Computed values

MgGa2Al2 (space group I4/mmm) by r²SCAN -> principal component of the electric field gradient at the magnesium site -0.02 ×10²¹ V/m², principal component of the electric field gradient at the gallium site -2.68 ×10²¹ V/m², asymmetry parameter of the electric field gradient at Ga 0.00, modulus of the gallium nuclear quadrupole coupling e²Qq/h 11.1 MHz, highest Ga NQR frequency 5.54 MHz, principal component of the electric field gradient at the aluminum site -0.32 ×10²¹ V/m²
Hf4TiC5 (space group R-3m) by r²SCAN -> formation enthalpy -1.04 eV/atom
BaH₂(001) with a MnSb(101̄1) overlayer by r2SCAN+rVV10 with HSE06 band edges (remark: this method failed a lab check: a barrier's change between two metals on one substrate) -> p-type barrier height 3.15 eV
rhombohedral SrCoGe₂ (space group R3̄m), (112̄0) surface, 8.0-Å-thick slab by vdW-DF-cx (remark: doubtful) -> magnetic moment 0.01 μ_B/atom
V2Pt3Se5Te5 (space group Cm), sheet, 2 layers by r2SCAN+D3(BJ) -> cleavage energy Ecl 0.48 J/m2
TiFe14Ge (space group Cmmm) by r²SCAN -> magnetic moment 2.14 μ_B/atom
orthorhombic Ga₂Al₂BN₅ (space group Imm2) by PBEsol -> static relative permittivity 14.7
triclinic Li₃NiMn₃O₈ (space group P1̄) by r2SCAN+U -> distance to the convex hull 41 meV per atom, density ρ 4.40 g/cc
orthorhombic Ba₂YScS₅ (space group Cmc2₁), 600 K by r2SCAN+rVV10 -> median phonon group velocity (heat-carrying modes, κ_max direction) 1.8 km s⁻¹, median phonon lifetime (heat-carrying modes, κ_max direction) 4.0 ps
cubic ScNi₄Cu (space group F4̄3m) by r²SCAN -> softest optical mode frequency at q = 0 (negative if unstable) 123.5 1/cm
rhombohedral Ca₂Pd₃Ge (space group R3̄m), Ca 2p core electrons, reference: calcium, in space group 225 by r²SCAN -> Fermi-referenced EB 345.69 eV, ΔBE -0.51 eV, initial-state contribution to the core-level shift -1.00 eV, final-state contribution to the core-level shift 0.49 eV
monoclinic RbTl₂UCl₈ (space group P2/m) by r2SCAN+rVV10 -> hole effective density of states (Nv) at 300 K 7.6e+20 cm^-3, VB1–VB2 splitting in the spin channel of the VBM 0.21 eV, splitting between the highest spin-up and highest spin-down valence states 0.01 eV
tetragonal ordered In₀.₅Al₀.₅Sb (space group I4̄2d) by r2SCAN and r2SCAN+rVV10 -> frequency of the highest polar LO mode 320 1/cm
triclinic K₂AgCoF₆ (space group P1̄) by r2SCAN+U -> density ρ 3.96 g/cc
tetragonal Zr₂TiNbN₄ (space group P4mm), point defect V_Ti⁰, supercell of 32 atoms by HSE06 -> density of electronic states g(E) within roughly 0.4 eV on either side of the Fermi level 0.301 states/eV per atom
orthorhombic Ni₃MnO₄ (space group Cmmm), temperature: 300 by r2SCAN+U -> four-phonon contribution to the total scattering rate of heat-carrying phonons at 300 K (BTE, r2SCAN+U) 8.0 %, Λ50 (r2SCAN+U phonon BTE, 300 K) 133.0 nm
tetragonal ScZr₂NbO (space group P4/mmm) by r²SCAN -> Sc 3d partial density of states at the Fermi level per eV per Sc atom 0.37, Zr 4d partial density of states at the Fermi level per eV per Zr atom 0.60, Nb 4d partial density of states at the Fermi level per eV per Nb atom 1.00, O 2p partial density of states at the Fermi level per eV per O atom 0.016
tetragonal Fe₂Co₂NiIrAl₂ (space group P4̄m2) by r²SCAN -> mean Fe Bader volume 10.6 Å³, mean Co Bader volume 13.7 Å³, mean Ni Bader volume 15.5 Å³, mean Ir Bader volume 22.8 Å³, mean Al Bader volume 5.4 Å³
Cs4Pm3TbSe8 (space group R-3m) by r2SCAN+rVV10 -> volume 33.3 Å³ per atom
orthorhombic FeAl₂TeO₈ (space group Cmmm) by r2SCAN+U (remark: without LO-TO splitting) -> ω_max(Γ) 834 1/cm
K2Hg3Sn2S8 (space group Aea2) by HSEsol -> formation enthalpy -0.62 eV/atom
orthorhombic TaWIr₂ (space group Pmma) by r²SCAN -> elastic modulus c11 444 GPa, elastic modulus c12 221 GPa, elastic modulus c13 294 GPa, elastic modulus c22 571 GPa, elastic modulus c23 203 GPa, elastic modulus c33 450 GPa
monoclinic SnCd₅S₃Te₃ (space group Cm) by PBEsol -> volume 24.2 Å³ per atom
orthorhombic SrAg₂SiSe₄ (space group I222) by r2SCAN+rVV10 shifted to the HSE06 gap -> calculated absorption onset relative to the band gap 1.38 eV, direct absorption onset at α = 10 μm⁻¹ 3.07 eV, coefficient of direct absorption for 589 nm light 0.46 per μm, photovoltaic efficiency limit of a 0.5 μm film from direct optical transitions 7.5 %